First-principles data

MgIrAl5 (P4/mmm) by r²SCAN → mean Bader basin volume (Mg) 5.7 Å³, mean Bader basin volume (Ir) 41.5 Å³, mean Bader basin volume (Al) 14.3 Å³
Al₅Pt₃Ca₂ (Cmc2₁) by r²SCAN → mean Bader basin volume (Ca) 12.6 Å³, mean Bader basin volume (Pt) 35.7 Å³, mean Bader basin volume (Al) 10.0 Å³
ScCuNa₂F₇ (Pnma) by r²SCAN+U → mean Bader basin volume (Na) 8.4 Å³, mean Bader basin volume (Cu) 9.1 Å³, mean Bader basin volume (Sc) 8.2 Å³, mean Bader basin volume (F) 14.7 Å³
Rb3Y2PaS6 (C2/m) by r²SCAN+rVV10 → mean Bader basin volume (Rb) 27.0 Å³, mean Bader basin volume (Y) 15.1 Å³, mean Bader basin volume (Pa) 21.0 Å³, mean Bader basin volume (S) 32.1 Å³
Pt₁₄RhSb (Cmmm) by r²SCAN → mean Bader basin volume (Rh) 14.2 Å³, mean Bader basin volume (Pt) 15.9 Å³, mean Bader basin volume (Sb) 14.5 Å³
Ca2Cr3O8 (P-1) by r²SCAN+U → mean Bader basin volume (Ca) 12.2 Å³, mean Bader basin volume (Cr) 6.9 Å³, mean Bader basin volume (O) 13.4 Å³
Al₄GaAg₅Ba₂ (Amm2) by r²SCAN → mean Bader basin volume (Ba) 28.4 Å³, mean Bader basin volume (Ag) 26.8 Å³, mean Bader basin volume (Ga) 22.6 Å³, mean Bader basin volume (Al) 12.9 Å³
C2H3N3O5SZn2 (Pnma) by r²SCAN+rVV10 → mean Bader basin volume (Zn) 9.5 Å³, mean Bader basin volume (C) 8.9 Å³, mean Bader basin volume (O) 15.4 Å³, mean Bader basin volume (N) 12.1 Å³, mean Bader basin volume (H) 4.5 Å³, mean Bader basin volume (S) 3.5 Å³
Ti₃AgS₆ (P-31c) by r²SCAN → mean Bader basin volume (Ag) 18.1 Å³, mean Bader basin volume (Ti) 8.9 Å³, mean Bader basin volume (S) 25.2 Å³
PuCo₂Br₈ (C2/m) by r²SCAN+U+rVV10 → mean Bader basin volume (Co) 13.8 Å³, mean Bader basin volume (Pu) 19.2 Å³, mean Bader basin volume (Br) 36.8 Å³
Ti₅SiSb₃ (P6₃/mcm) by r²SCAN → mean Bader basin volume (Ti) 11.6 Å³, mean Bader basin volume (Si) 19.2 Å³, mean Bader basin volume (Sb) 27.2 Å³
ZnRhCa₄ (C2/c) by r²SCAN → mean Bader basin volume (Ca) 19.2 Å³, mean Bader basin volume (Rh) 41.5 Å³, mean Bader basin volume (Zn) 56.5 Å³
CuPd2Te4 (C2/m) by r²SCAN → mean Bader basin volume (Cu) 12.7 Å³, mean Bader basin volume (Pd) 18.1 Å³, mean Bader basin volume (Te) 28.2 Å³
La4Ir2Ag (R-3m) by r²SCAN+rVV10 → mean Bader basin volume (La) 28.4 Å³, mean Bader basin volume (Ir) 33.5 Å³, mean Bader basin volume (Ag) 34.2 Å³
AuHf₂B₂ (Cmmm) by r²SCAN → mean Bader basin volume (Hf) 12.6 Å³, mean Bader basin volume (Au) 23.1 Å³, mean Bader basin volume (B) 10.2 Å³
Al₃VHf₂ (P6₃/mmc) by r²SCAN → mean Bader basin volume (Hf) 17.6 Å³, mean Bader basin volume (V) 16.0 Å³, mean Bader basin volume (Al) 17.7 Å³